DFT results

Task: estimate the r2SCAN+rVV10 result for BaPtBiSb (space group Cmcm).
Answer: energy above the convex hull 0.0 meV per atom, cohesive energy E_c 4.29 eV per atom, density of states at the Fermi energy 0.35 per eV per atom, Sommerfeld parameter γ from the bare DOS at E_F 3.32 mJ/(mol K²), crystallographic density D_x 9.45 g/cc and DFT+SOC formation energy -0.851 eV per atom

Task: estimate the r2SCAN result for Ir2PdAl8 (space group Immm).
Answer: energy above the convex hull 107 meV per atom, cohesive energy E_c 4.90 eV per atom, density of states at the Fermi energy 0.23 per eV per atom, Sommerfeld parameter γ from the bare DOS at E_F 6.1 mJ/(mol K²), crystallographic density D_x 7.07 g/cc and DFT+SOC formation energy -0.611 eV per atom